{"compound": "elemental silicon (Si)", "system": "Sb_{Si}-Au_{Si} associate", "method": "hybrid DFT (HSE06)", "remark": "at or just beyond a band edge in HSE06", "(−1/−2) CTL above the VBM [eV]": 1.18, "(−1/−2) CTL below the CBM [eV]": -0.04}
{"compound": "Li4ZrS4", "space_group": "I-42m", "method": "PBEsol+SOC", "average volume per atom [Å3/atom]": 21.4}
{"compound": "Si3Ge(112) [diamond structure (110)]/Cu2S(100) junction", "method": "r²SCAN+rVV10 with HSE06 band edges", "valence band step from Cu2S to Si3Ge [eV]": 0.37, "conduction band step from Cu2S to Si3Ge [eV]": -0.12}
{"compound": "Cd2ZnS3", "space_group": "Imm2", "system": "Ni on Zn's site, in the growth that favours it most", "method": "r²SCAN with HSE06 band edges", "formation energy at the VBM for charge state +1 [eV]": 0.12, "formation energy at the VBM for charge state 0 [eV]": 0.43, "formation energy at the VBM for charge state -1 [eV]": 2.64}
{"compound": "Cr2U2C3", "space_group": "C2/m, #12", "system": "wavelength: 633, thickness: 10", "method": "DFT-PBEsol", "lowest principal plasma energy [eV]": 1.96, "ω_p,mid/ω_p,max (principal values)": 0.89, "optical reflectivity at a wavelength of 633 nm [%]": 57, "negative of the ratio of the real to the imaginary part of the permittivity at 633 nm": 0.00, "lightness L*": 80, "a*": 0.00}
{"compound": "Fe12O13", "space_group": "P1, #1", "method": "hybrid DFT (HSE06)", "magnitude of the largest Fe magnetic moment within atomic spheres [μ_B]": 3.97}
{"compound": "Hf3Zr2N5", "space_group": "Cm", "system": "neutral Zr vacancy (site 1 of 2), 30-atom cell", "method": "HSE12", "DOS within ~0.4 eV of E_F [states/eV per atom]": 0.224}
{"compound": "TeO3", "space_group": "R-3c", "system": "interstitial O", "method": "r²SCAN with HSE06 band edges", "(+1/0) CTL above the VBM [eV]": 2.54, "(+1/0) CTL below the CBM [eV]": 0.39}
{"compound": "PtFe4Nb", "space_group": "F-43m, #216", "method": "DFT (r2SCAN)", "interband ε_2 at 3 eV": 16, "interband ε_2 at 5 eV": 10}
{"compound": "KSb4O6I", "space_group": "P6/mmm, #191", "method": "DFT (r2SCAN)", "E_above_hull [meV atom⁻¹]": 45, "cohesive energy [eV/atom]": 3.86, "volumetric mass density [g/cm3]": 4.50, "DFT+SOC formation energy [eV/atom]": -1.399}
{"compound": "Ni3Sn4(100) deposited on AlGaN2(010) [wurtzite (10-10)]", "method": "r²SCAN+rVV10", "shortest distance across the interface [Å]": 1.90}
{"compound": "SrCr2Se4O12", "space_group": "P2/m, #10", "method": "hybrid DFT (HSE06)", "computed band gap [eV]": 4.70}
{"compound": "Nb3S4", "space_group": "P-3m1, #164", "method": "r²SCAN+rVV10", "elastic tensor component C11 [GPa]": 236, "elastic tensor component C12 [GPa]": 65.2, "elastic tensor component C13 [GPa]": 28.3, "elastic tensor component C33 [GPa]": 84.2, "elastic tensor component C44 [GPa]": 24.7, "elastic tensor component C14 [GPa]": -6.3}
{"compound": "Fe2ScGe2", "space_group": "I4/mmm, #139", "method": "DFT (r2SCAN)", "interband ε_2 at 0.5 eV": 41, "interband ε_2 at 0.75 eV": 37, "interband ε_2 at 1 eV": 31, "interband ε_2 at 1.25 eV": 25, "interband ε_2 at 1.5 eV": 23, "interband ε_2 at 2 eV": 17}
{"compound": "VOF2", "space_group": "C2", "method": "r²SCAN+U", "ΔH_f [eV/atom]": -2.86}
{"compound": "distrontium stannate (Sr2SnO4)", "space_group": "Cmce, #64", "method": "DFT-PBEsol", "average volume per atom [Å3/atom]": 14.8}
{"compound": "ordered Hf0.5Zr2.5Ru2", "space_group": "P4/mmm, #123", "system": "point defect Pt_{Ru} (site 1 of 2), dopant: Pt, 12.5%", "method": "r²SCAN-L", "DOS within ~0.4 eV of E_F [states/eV per atom]": 0.652}
{"compound": "Ga2Nb2Zr", "space_group": "P4/mbm, #127", "method": "DFT (r2SCAN)", "R(450 nm) [%]": 47, "R(550 nm) [%]": 47, "R(633 nm) [%]": 48, "R(650 nm) [%]": 49}
{"compound": "scandium sesquiselenide (Sc2Se3)", "space_group": "C2/m, #12", "system": "point defect Cl_{Se} (site 1 of 2), 1 out of 18", "method": "hybrid DFT (HSE06)", "computed largest energy gap near the Fermi level [eV]": 1.504, "computed electronic gap between occupied and empty levels [eV]": 0.000, "lab value": "undoped Sc2Se3 (Fddd): band gap = 2.13 eV"}
{"compound": "(102) In2CdSiAs4 surface", "space_group": "I-42m, #121", "system": "top layer As, then CdIn2SiAs2", "method": "r²SCAN+rVV10", "surface relaxation Δz of the outer As atoms (relative to the slab center, outward positive) [Å]": 0.30}
{"compound": "ZnMg8N6", "space_group": "P6_3/mcm, #193", "method": "DFT (r2SCAN)", "net spin moment [μ_B/atom]": 0.00}
{"compound": "Co2CuSrF8", "space_group": "Cmmm, #65", "method": "r²SCAN+U", "average electron effective mass [m₀]": 20.00}
{"compound": "Sc2BC2", "space_group": "I4/mmm, #139", "method": "DFT (r2SCAN)", "RMS Fermi speed [×10⁶ m/s]": 0.45, "N(E_F) for both spins [per eV per atom]": 0.34, "electron-phonon coupling parameter λ_ep": 0.31, "transport EPC parameter": 0.35, "phonon energy at which the cumulative transport electron-phonon coupling reaches half its total [meV]": 40, "phonon energy ħω below which 50% of the resistivity ρ(77 K) arises [meV]": 27}
{"compound": "Co3ScB2", "space_group": "P6/mmm, #191", "method": "DFT (r2SCAN)", "frequency of the lowest Γ-point optical mode (negative values denote imaginary frequencies) [cm-1]": 163.9}